DFT results

With SevenNet-0 (machine-learned potential), we obtain for Sn<sub>6</sub>CeLu (P4/mmm, #123) a conventional cell volume (Z = 1) of 209.2 Å³.
Calculations on SiO<sub>3</sub> (C2/c, #15) with r²SCAN yield a conventional cell volume of 258.7 Å³ and a number of atoms in the cell of 16.
Calculations on C<sub>6</sub>H<sub>2</sub>Ga<sub>2</sub>Cl<sub>2</sub>O<sub>4</sub> (P-1, #2) with rVV10 yield a conventional cell volume (16 atoms) of 208.6 Å³ and a volume per atom of 13.03 Å³.
With GGA-PBEsol, we obtain for PtNa<sub>2</sub>C<sub>2</sub> (P-3m1, #164) a conventional cell volume of 90.80 Å³ and a number of formula units Z of 1.
Calculations on WNb<sub>4</sub>Ge<sub>3</sub> (I4/mcm, #140) with PET-OMat-S (machine-learned potential) yield a conventional cell volume of 532.6 Å³ and a number of formula units Z of 4.
With r²SCAN+rVV10, we obtain for AgHg2AlTe4 (I-4) a conventional cell volume of 518.4 Å³ and a number of atoms in the cell of 16.
With AM05, we obtain for fcc Fe (Fm-3m, #225) (remark: not the ground state; doubtful) a conventional cell volume of 39.20 Å³ and a number of atoms in the cell of 4.
Calculations on K4HClBr2 (P2/m) with PBEsol+D3 yield a conventional cell volume of 243.7 Å³ and a number of formula units Z of 1.